First-principles data

MACE-MPA-0 (machine-learned potential) run on GeHfO₄ in P-6m2 finished: volume of the unit cell = 307.8 Å³, number of atoms in the cell = 12
SCAN run on MoSi₈VW₂ in Cmmm finished: volume of the unit cell (Z = 2) = 315.2 Å³, volume per atom = 13.14 Å³
SevenNet-l3i5 (machine-learned potential) run on Al₃RhRu₂ in P-3m1 finished: volume of the unit cell (6 atoms) = 80.97 Å³, volume per atom = 13.49 Å³
DFT-LDA run on K3BiTe4 in I-43m finished: volume of the unit cell = 544.1 Å³, number of formula units Z = 2, volume per atom = 34.01 Å³
DFT (PBEsol) run on MgZn4S4Se in Imm2 finished: volume of the unit cell = 409.2 Å³, number of formula units Z = 2
PET-OMAD-S (machine-learned potential) run on GeO₆Si₂ in C2 finished: volume of the unit cell (18 atoms) = 235.7 Å³, volume per atom = 13.09 Å³
r2SCAN meta-GGA run on N₃Ti₂Zr in P4/mmm finished: volume of the unit cell = 125.9 Å³, number of atoms in the cell = 12
r2SCAN+D4 run on Cl₆Li₃Mo in R3m finished: volume of the unit cell (hexagonal axes) = 1326 Å³, number of formula units Z = 6
r2SCAN meta-GGA run on VIrGa in I4mm finished: volume of the unit cell (6 atoms) = 82.55 Å³, volume per atom = 13.76 Å³
DFT (PBE) run on O₄SiSn in Pmma finished: volume of the unit cell = 271.5 Å³, number of atoms in the cell = 12
DFT (PBEsol) run on LuScO3 in R3c finished: volume of the unit cell (hexagonal axes) = 370.7 Å³, number of atoms in the cell = 30, volume per atom = 12.36 Å³
r2SCAN+rVV10 run on CdF₆Pb in R-3 finished: volume of the unit cell (hexagonal axes) = 284.2 Å³, number of formula units Z = 3